MoCl3 (P-62m) was studied in vdW-DF3-opt2, where its unit cell volume (8 atoms) equals 191.1 Å³ and its volume per atom equals 23.89 Å³.
Within HSE06 hybrid DFT, Zr3NbTa2Au4 (Amm2) is found to have a volume of the conventional unit cell (20 atoms) of 378.0 Å³ and a volume per atom of 18.90 Å³.
Within HSE06+D3, Ba3Sc2O5Cl2 (No. 139) is found to have a unit cell volume of 419.0 Å³, a number of formula units Z of 2 and a volume per atom of 17.46 Å³.
Within DFT (PBEsol), FeB-type titanium monosilicide (No. 62) is found to have a unit cell volume of 116.4 Å³, a number of atoms in the cell of 8 and a volume per atom of 14.54 Å³.
Within PET-OMAD-S (machine-learned potential), HfTiGaC (P-3m1) is found to have a unit cell volume (Z = 2) of 117.4 Å³.
calcium carbide (No. 139) was studied in vdW-DF-cx, where its unit-cell volume equals 93.12 Å³, its number of atoms in the cell equals 6 and its volume per atom equals 15.52 Å³.
chalcopyrite magnesium silicon phosphide (No. 122) was studied in r2SCAN meta-GGA, where its cell volume V equals 332.4 Å³ and its number of formula units Z equals 4.
In4P3Sb (No. 121) was studied in PET-OMat-S (machine-learned potential), where its unit-cell volume equals 459.7 Å³ and its number of formula units Z equals 2.